Simulation summary

## Ag2Te3 (space group Fdd2)
r²SCAN+rVV10, for the best-conducting or the mean polarisation results
remark: above a zero of ε1 at 0.25 eV that is too damped to count
lowest plasmon energy for the electric field along the most conductive direction or averaged over directions: 14.61 eV

## rhombohedral Zr₅C₄ (space group #166)
r²SCAN, for the best-conducting or the mean polarisation results
remark: above a zero of ε1 at 0.82 eV that is too damped to count
lowest plasmon energy for the electric field along the most conductive direction or averaged over directions: 16.05 eV

## tetragonal Ba₇Bi₃O₂ (space group #139)
r²SCAN, for the best-conducting or the mean polarisation results
remark: above a zero of ε1 at 0.98 eV that is too damped to count
lowest plasmon energy for the electric field along the most conductive direction or averaged over directions: 7.60 eV

## CaY5P2S4 (space group P-3m1)
r²SCAN, for the best-conducting or the mean polarisation results
lowest plasmon energy for the electric field along the most conductive direction or averaged over directions: 1.94 eV

## hexagonal PtTe (space group #194)
r²SCAN+rVV10, for the best-conducting or the mean polarisation results
remark: above a zero of ε1 at 3.08 eV that is too damped to count
lowest plasmon energy for the electric field along the most conductive direction or averaged over directions: 12.80 eV

## CsWO3 (space group Pm-3m)
r²SCAN, for the best-conducting or the mean polarisation results
lowest plasmon energy for the electric field along the most conductive direction or averaged over directions: 2.10 eV

## cubic Mg₈Cu₈GaSn₇ (space group #216)
r²SCAN, for the best-conducting or the mean polarisation results
lowest plasmon energy for the electric field along the most conductive direction or averaged over directions: 2.12 eV

## cubic BaHg (space group #221)
r²SCAN+rVV10, for the best-conducting or the mean polarisation results
lowest plasmon energy for the electric field along the most conductive direction or averaged over directions: 3.73 eV